First-principles data

## monoclinic lead zinc cobalt fluoride (PbZnCo2F8) (space group No. 10)
r2SCAN+U results
m*_DOS (electrons): 38 m₀
effective density of states at the conduction band edge at 300 K: 5.8e+21 per cm³
CB1–CB2 separation within the CBM spin channel: 0.03 eV
effective mass of a hole (m*h): 3.1 m₀
valence-band density-of-states effective mass: 3.0 m₀
effective valence band density of states (300 K): 1.3e+20 per cm³

## orthorhombic yttrium silver fluoride (YAgF4) (space group No. 65)
r²SCAN results
m*_DOS (electrons): 0.62 m₀
effective density of states at the conduction band edge at 300 K: 1.2e+19 per cm³
CB1–CB2 separation: 2.14 eV
effective mass of a hole (m*h): 6.5 m₀
valence-band density-of-states effective mass: 12 m₀
effective valence band density of states (300 K): 1e+21 per cm³

## MnSnSbO6 (space group C2/c)
r2SCAN+U results
m*_DOS (electrons): 1.5 m₀
effective density of states at the conduction band edge at 300 K: 4.7e+19 per cm³
CB1–CB2 separation within the CBM spin channel: 0.51 eV
energy of the opposite-spin conduction band minimum above the CBM: 1.97 eV
effective mass of a hole (m*h): 2.0 m₀
valence-band density-of-states effective mass: 1.6 m₀

## monoclinic Br5Cl12Cs2 (space group No. 12)
r2SCAN+rVV10 results
m*_DOS (electrons): 7.3 m₀
effective density of states at the conduction band edge at 300 K: 5e+20 per cm³
CB1–CB2 separation within the CBM spin channel: 2.36 eV
effective mass of a hole (m*h): 13 m₀
valence-band density-of-states effective mass: 12 m₀
effective valence band density of states (300 K): 1.1e+21 per cm³